DFT results

compound, space group, theory, "electrons per atom (filled shells, Pd 4d)", "band centre from the Fermi level (filled shells, Pd 4d) [eV]", "electrons per atom (filled shells, Ga 4s)", "band centre from the Fermi level (filled shells, Ga 4s) [eV]", "electrons per atom (filled shells, Ga 4p)", "band centre from the Fermi level (filled shells, Ga 4p) [eV]"
Pd5Ga3, Pbam, r²SCAN, 9.3, -3.50, 1.1, -7.33, 2.0, -4.18